{"compound": "tetragonal Al3 Co1 Ni2", "space_group": "P4/mmm, no. 123", "method": "r2SCAN meta-GGA", "bulk modulus B_0 [GPa]": 177}
{"compound": "Sr2Ca(BO3)2", "space_group": "C2/m", "method": "r2SCAN meta-GGA", "bulk modulus B_0 [GPa]": 99}
{"compound": "tetragonal In7 Ir2 Zr1", "space_group": "I4/mmm, no. 139", "method": "r2SCAN meta-GGA", "bulk modulus B_0 [GPa]": 103}
{"compound": "hexagonal Ge6 Ni6 Y1", "space_group": "P6/mmm, no. 191", "method": "r2SCAN meta-GGA", "bulk modulus B_0 [GPa]": 151}
{"compound": "monoclinic Cr1 O9 P3", "space_group": "P2₁/c, no. 14", "method": "r²SCAN+U", "bulk modulus B_0 [GPa]": 55}
{"compound": "trigonal Ge1 In1 Sb1", "space_group": "P-3m1, no. 164", "method": "r²SCAN+rVV10", "bulk modulus B_0 [GPa]": 48}
{"compound": "rhombohedral Cu2 Pd1 Sc4 Zn1", "space_group": "R-3m, no. 166", "method": "r2SCAN meta-GGA", "bulk modulus B_0 [GPa]": 97}
{"compound": "antiferroelectric KCN", "method": "rVV10, Reuss's bound, as under hydrostatic pressure", "bulk modulus B_0 [GPa]": 19, "experiment": "KCN (cubic, Fm-3m): bulk modulus 14.3 GPa (single crystal, 298 K, derived from single-crystal elastic constants)"}
{"compound": "monoclinic CsLiSO₃·2H₂O", "space_group": "Cm, no. 8", "method": "r2SCAN meta-GGA", "bulk modulus B_0 [GPa]": 27}
{"compound": "V4Mn5Ga", "space_group": "P4/mmm", "method": "r2SCAN meta-GGA", "bulk modulus B_0 [GPa]": 95}
{"compound": "orthorhombic Au1 Mo1 Pt1 Ta1", "space_group": "Pmmm, no. 47", "method": "DFT (PBEsol)", "bulk modulus B_0 [GPa]": 257}
{"compound": "LuRh3C", "space_group": "Pm-3m", "method": "r2SCAN meta-GGA", "bulk modulus B_0 [GPa]": 224}